r²SCAN run on TbRh2Si2 [I4/mmm], (103) facet, terminated by Rh over Si finished: E_vac − EF = 4.2 eV
r²SCAN run on Ti3Pt2C2 [P-3m1], (0001) facet finished: E_vac − EF = 4.4 eV
r²SCAN run on Ni5InP [P4/mmm], (100) facet, terminated by Ni3P over Ni2In finished: E_vac − EF = 4.9 eV
r2SCAN+D3(BJ) run on ordered MoS0.5Se1.5, As at the Se position (site 2 of 3) in a sheet, 1 of 18 replaced (remark: doubtful) finished: E_vac − EF = 5.9 eV
r²SCAN run on Sm2Co5Ga2 [R-3m], (10-11) surface, ending in Sm over Co finished: E_vac − EF = 2.9 eV
r²SCAN run on Ti2AlN [R-3m], (10-11) facet, terminated by Ti over N finished: E_vac − EF = 3.5 eV
HSE run on Sc4PdZnGa2, (11-20) slab, ~9 Å slab cut parallel to {110} of the cubic parent structure, with In occupying the outermost Ga sites finished: E_vac − EF = 3.8 eV
r²SCAN run on Sc2AlSi2 [P4/mbm], (210) surface finished: E_vac − EF = 4.4 eV